* fluorite-type CaF2, B hopping between interstitial positions, 3+ charge state: r2SCAN (remark: 1 of the search's elastic bands or relaxations gave no result, which could hide a lower path) ΔEm for 3D migration 0.83 eV
* cubic ordered Mg0.25Zn0.75Se in P-43m, no. 215, Mg hopping between interstitial positions, ion charge: 2, path: the easiest: r²SCAN on a learned potential's paths migration barrier 0.80 eV
* Bi2O2Te in I4/mmm, Bi migration by the vacancy mechanism, charge: 3, path: the easiest: HSE06 on a learned potential's paths migration barrier 2.30 eV
* HfO2, Ni migration by the interstitial mechanism, monoclinic, charge 0: r2SCAN (remark: this method missed its lab check) Em in the (1 0 0) plane 1.83 eV